Calculations on Pd15CuBi4 (P4/mmm) with r2SCAN meta-GGA yield an E_above_hull of 12 meV/atom, a cohesive energy of the solid of 3.93 eV/atom, a total DOS at the Fermi energy of 0.34 per eV per atom, a bare Sommerfeld coefficient of 16.0 mJ/(mol K²), a ρ of 12.46 g/cc and an E_form (SOC) of -0.157 eV/atom.

Calculations on Rh4GaAs (Pmc21) with r2SCAN meta-GGA yield an E_above_hull of 60 meV/atom, a cohesive energy of the solid of 5.02 eV/atom, a total DOS at the Fermi energy of 0.80 per eV per atom, a bare Sommerfeld coefficient of 11.34 mJ/(mol K²) and a ρ of 11.02 g/cc.

Calculations on SrNi2Cu (R3m) with r2SCAN meta-GGA yield an E_above_hull of 15 meV/atom, a cohesive energy of the solid of 3.78 eV/atom, a total DOS at the Fermi energy of 0.54 per eV per atom, a bare Sommerfeld coefficient of 5.04 mJ/(mol K²) and a ρ of 6.04 g/cc.

Calculations on MnFeAl2 (Pmmm) with r2SCAN meta-GGA yield an E_above_hull of 29 meV/atom, a cohesive energy of the solid of 4.03 eV/atom, a total DOS at the Fermi energy of 0.40 per eV per atom, a bare Sommerfeld coefficient of 3.80 mJ/(mol K²) and a ρ of 5.16 g/cc.

With r2SCAN meta-GGA, we obtain for ScTaRh6 (Fm-3m) an E_above_hull of 0.0 meV/atom, a cohesive energy of the solid of 6.24 eV/atom, a total DOS at the Fermi energy of 0.58 per eV per atom, a bare Sommerfeld coefficient of 11.04 mJ/(mol K²), a ρ of 12.02 g/cc and an E_form (SOC) of -0.660 eV/atom.

Calculations on ZrPd6Sn (P4/mmm) with r2SCAN meta-GGA yield an E_above_hull of 0.0 meV/atom, a cohesive energy of the solid of 4.87 eV/atom, a total DOS at the Fermi energy of 0.21 per eV per atom, a bare Sommerfeld coefficient of 3.92 mJ/(mol K²), a ρ of 11 g/cc and an E_form (SOC) of -0.674 eV/atom.

With r2SCAN meta-GGA, we obtain for Gd2Ir3Ge5 (Ibam) an E_above_hull of 0.0 meV/atom, a cohesive energy of the solid of 5.65 eV/atom, a total DOS at the Fermi energy of 0.34 per eV per atom, a bare Sommerfeld coefficient of 8.0 mJ/(mol K²), a ρ of 11.52 g/cc and an E_form (SOC) of -0.762 eV/atom.

Measurements on ZrP2 (Pnma) find a density of 5.098 g/cm³ (X-ray). Calculations on ZrP2 (I4/mcm) with r2SCAN meta-GGA yield an E_above_hull of 0.0 meV/atom, a cohesive energy of the solid of 5.25 eV/atom, a total DOS at the Fermi energy of 0.14 per eV per atom, a bare Sommerfeld coefficient of 1.02 mJ/(mol K²) and a ρ of 4.84 g/cc.

Calculations on YSc2MgAu4 (R-3m) with r2SCAN meta-GGA yield an E_above_hull of 31 meV/atom, a cohesive energy of the solid of 4.26 eV/atom, a total DOS at the Fermi energy of 0.45 per eV per atom, a bare Sommerfeld coefficient of 8.40 mJ/(mol K²), a ρ of 10.29 g/cc and an E_form (SOC) of -0.844 eV/atom.

With r2SCAN meta-GGA, we obtain for YTa2Fe9 (R-3m) an E_above_hull of 7 meV/atom, a cohesive energy of the solid of 5.21 eV/atom, a total DOS at the Fermi energy of 0.49 per eV per atom, a bare Sommerfeld coefficient of 13.9 mJ/(mol K²), a ρ of 9.52 g/cc and an E_form (SOC) of -0.044 eV/atom.

With r2SCAN meta-GGA, we obtain for La2Mg6Ge3 (P-62m) an E_above_hull of 23 meV/atom, a cohesive energy of the solid of 3.20 eV/atom, a total DOS at the Fermi energy of 0.14 per eV per atom, a bare Sommerfeld coefficient of 3.5 mJ/(mol K²) and a ρ of 4.13 g/cc.

With r2SCAN meta-GGA, we obtain for ScWFe4 (F-43m) an E_above_hull of 155 meV/atom, a cohesive energy of the solid of 5.04 eV/atom, a total DOS at the Fermi energy of 0.76 per eV per atom, a bare Sommerfeld coefficient of 10.80 mJ/(mol K²), a ρ of 9.25 g/cc and an E_form (SOC) of 0.073 eV/atom.